Calculated properties

formula & space group & method & result \\
\hline
monoclinic magnesium niobium oxide (Mg$_{5}$NbO$_{6}$) & C2/m, #12 & hybrid DFT (HSE06) & volume of the conventional unit cell 235.0 Å³; number of formula units Z 2 \\
monoclinic AsC$_{4}$Nb$_{6}$P$_{3}$Ti$_{2}$ & Cm, #8 & SevenNet-0 (machine-learned potential) & volume of the unit cell 439.0 Å³; number of atoms in the cell 32; volume per atom 13.72 Å³ \\
trigonal sodium lithium iridium hydride (NaLi$_{2}$IrH$_{6}$) & P$\bar{3}$m1, #164 & DFT (PBEsol) & unit cell volume (10 atoms) 114.2 Å³ \\
monoclinic Al$_{2}$AsBi$_{2}$In & Cm, #8 & DFT (PBEsol) & cell volume 363.8 Å³; number of formula units Z 2; volume per atom 30.31 Å³ \\
hexagonal DyK$_{3}$O$_{7}$Si$_{2}$ & P6$_{3}$/mcm, #193 & DFT (r2SCAN) & unit cell volume 1207 Å³; number of formula units Z 6 \\
KLiSiF6 & F-43m & r2SCAN+rVV10 & unit cell volume (Z = 4) 430.6 Å³ \\
tetragonal As$_{3}$O$_{16}$SbSc$_{4}$ & P$\bar{4}$m2, #115 & DFT (r2SCAN) & volume of the conventional unit cell (24 atoms) 285.6 Å³ \\
trigonal strontium magnesium sulfide (Sr$_{2}$MgS$_{3}$) & P$\bar{3}$m1, #164 & PET-OMat-S (machine-learned potential) & unit cell volume (6 atoms) 145.6 Å³ \\
Zr6Mn7Al16 & Fm-3m & DFT (PBE) & cell volume V 1862 Å³; number of atoms in the cell 116; volume per atom 16.05 Å³ \\
Ag2SiS3 & Cmc21 & DFT (r2SCAN) & conventional cell volume (Z = 4) 511.5 Å³; volume per atom 21.31 Å³ \\
Au4Al & I4/m & DFT (PBEsol) & unit cell volume (Z = 2) 165.3 Å³ \\
Mo8Al3B & P422 & DFT-LDA & unit cell volume 168.9 Å³; number of atoms in the cell 12 \\
Ba2BiSbO4Cl2 & Amm2 & DFT (PBEsol) & unit cell volume (20 atoms) 416.3 Å³ \\
CuPuF6 & P-1 & DFT (r2SCAN) & cell volume V 118.0 Å³; number of formula units Z 1; volume per atom 14.75 Å³ \\
rhombohedral Ga$_{2}$In$_{3}$P$_{2}$Sb$_{3}$ & R3m, #160 & HISS & cell volume (hexagonal axes) 851.6 Å³; number of formula units Z 3; volume per atom 28.39 Å³ \\
monoclinic CrO$_{8}$P$_{2}$Ra & C2/m, #12 & r2SCAN+U & unit cell volume (Z = 2) 328.3 Å³ \\
monoclinic C$_{8}$H$_{6}$N$_{4}$O$_{8}$ & P2$_{1}$/c, #14 & r2SCAN+rVV10 & unit-cell volume (52 atoms) 545.5 Å³ \\
tetragonal Ca$_{2}$Pd$_{4}$GaSn$_{3}$ intermetallic & P$\bar{4}$m2, #115 & DFT (r2SCAN) & unit-cell volume (10 atoms) 214.3 Å³; volume per atom 21.43 Å³ \\
HoO(OH) & Pmn21 & r2SCAN+rVV10 & volume of the conventional unit cell 83.92 Å³; number of atoms in the cell 8 \\
W8Cr & I4/mmm & hybrid DFT (HSE06) & unit cell volume 276.7 Å³; number of atoms in the cell 18; volume per atom 15.37 Å³ \\
orthorhombic Ge$_{2}$NbO$_{6}$Sc & Amm2, #38 & PET-MAD-S 1.6 (machine-learned potential) & unit-cell volume (Z = 2) 272.2 Å³; volume per atom 13.61 Å³ \\
monoclinic Ge$_{5}$STe$_{4}$ & Cm, #8 & PET-OMAD-S (machine-learned potential) & unit cell volume 498.5 Å³; number of formula units Z 2 \\
tetragonal AgNi$_{2}$Ga intermetallic & P4/mmm, #123 & HISS & cell volume V 51.07 Å³; number of atoms in the cell 4 \\
triclinic mercury molybdenum oxide (Hg$_{2}$Mo$_{2}$O$_{7}$) & P$\bar{1}$, #2 & DFT (r2SCAN) & unit-cell volume 370.5 Å³; number of formula units Z 2 \\
monoclinic C$_{3}$H$_{12}$Ga$_{2}$N$_{2}$Se$_{7}$ & P2$_{1}$, #4 & r2SCAN+rVV10 & volume of the conventional unit cell (52 atoms) 750.4 Å³ \\
monoclinic indium orthotantalate & - & AM05 & cell volume (12 atoms) 145.7 Å³ \\
tetragonal yttrium ruthenium phosphide (YRu$_{2}$P$_{2}$) & I4/mmm, #139 & DFT (PBEsol) & unit cell volume (Z = 2) 152.5 Å³ \\
trigonal yttrium gallium nitride (YGaN$_{2}$) & P3m1, #156 & DFT (PBEsol) & volume of the conventional unit cell 58.48 Å³; number of atoms in the cell 4 \\
rhombohedral sodium tantalum oxide & R3c, #161 & PET-MAD-S 1.6 (machine-learned potential) & volume of the unit cell (hexagonal axes) 354.5 Å³; number of formula units Z 6 \\
Heusler Pd$_{2}$SnZr & - & OFR2 & unit cell volume (16 atoms) 282.4 Å³; volume per atom 17.65 Å³ \\
monoclinic Br$_{2}$Ge$_{3}$Se$_{2}$ & P2$_{1}$, #4 & DFT (r2SCAN) & cell volume 406.1 Å³; number of formula units Z 2; volume per atom 29.01 Å³ \\
monoclinic magnesium iron gallium nitride (MgFe$_{2}$Ga$_{2}$N$_{5}$) & C2, #5 & DFT (r2SCAN) & conventional cell volume 228.6 Å³; number of atoms in the cell 20 \\